DFT results

## wurtzite AlN in P63mc, Si on Al's site next to Si on Al's site
HSE results
binding energy (positive if they attract) (Si_Al(+1) + Si_Al(+1) → Si_Al–Si_Al(+2)): -0.63 eV
binding energy (positive if they attract) (Si_Al(-1) + Si_Al(+1) → Si_Al–Si_Al(0)): 0.81 eV

## alpha-gallium nitride, complex formed by the N self-interstitial and substitutional As on the N site
HSE results
binding energy (positive if they attract) (As_N(0) + N_i(+1) → As_N–N_i(+1)): -0.33 eV
binding energy (positive if they attract) (As_N(0) + N_i(0) → As_N–N_i(0)): -0.26 eV

## HZO in Pc, monoclinic, complex formed by substitutional Ga on the Hf site and substitutional Ga on the Hf site, ordered alloy phase
PBE0 results
remark: the host may rearrange around Ga_Hf–Ga_Hf(0)
binding energy (positive if they attract) (Ga_Hf(0) + Ga_Hf(0) → Ga_Hf–Ga_Hf(0)): 1.63 eV

## c-indium oxide, complex formed by substitutional Ga on the In site and substitutional C on the O site
r²SCAN results
binding energy (positive if they attract) (C_O(+2) + Ga_In(0) → C_O–Ga_In(+2)): 1.17 eV

## HfO2 in Pca21, Al on Hf's site next to La on Hf's site
r²SCAN results
binding energy (positive if they attract) (Al_Hf(-1) + La_Hf(-1) → Al_Hf–La_Hf(-2)): 0.22 eV

## silicon-I, complex formed by a Cu interstitial defect and a substitutional C atom
HSE results
remark: the host may rearrange around C_Si–Cu_i(-1)
binding energy (positive if they attract) (C_Si(0) + Cu_i(0) + e⁻ → C_Si–Cu_i(-1)): 0.23 eV

## rutile germanium dioxide in P4₂/mnm, tetragonal, complex formed by substitutional As on the Ge site and substitutional As on the Ge site
PBE0 results
binding energy (positive if they attract) (As_Ge(+1) + As_Ge(+1) → As_Ge–As_Ge(+2)): -0.33 eV
binding energy (positive if they attract) (As_Ge(-1) + As_Ge(+1) → As_Ge–As_Ge(0)): 0.65 eV

## β-Si3N4 in P63/m, C on Si's site next to O on N's site
HSE results
binding energy (positive if they attract) (Fermi level at the valence band's top): 1.34 eV
binding energy (positive if they attract) (Fermi level at mid-gap): 1.78 eV

## monoclinic zirconia, complex formed by a F interstitial defect and substitutional Ge on the Zr site
HSE results
remark: Ge_Zr–F_i can rearrange into a lower defect; the host may rearrange around F_i(0); F_i can rearrange into a lower defect
binding energy (positive if they attract) (between neutral defects): 0.58 eV

## zinc-blende GaAs in F-43m, S on As's site next to Se on As's site
r²SCAN results
binding energy (positive if they attract) (S_As(+1) + Se_As(+1) → S_As–Se_As(+2)): -0.27 eV

## cubic yttrium oxide in Ia3̄, cubic, complex formed by substitutional Ca on the Y site and substitutional Ca on the Y site
HSE results
binding energy (positive if they attract) (Fermi level at mid-gap): -0.37 eV
binding energy (positive if they attract) (Fermi level at the conduction band's bottom): -0.37 eV
binding energy (positive if they attract) (between neutral defects): 0.68 eV

## anatase (titanium dioxide), complex formed by substitutional Y on the Ti site and substitutional Al on the Ti site
HSE results
remark: the host may rearrange around Y_Ti(+1)
binding energy (positive if they attract) (Al_Ti(-1) + Y_Ti(+1) → Al_Ti–Y_Ti(0)): 0.76 eV